Simulation summary

Formula, Symmetry, Functional, Unit-cell volume (Z = 2) [Å³], Volume per atom [Å³]
Ag6TeS2, C2/m, r²SCAN+rVV10, 435.4, 24.19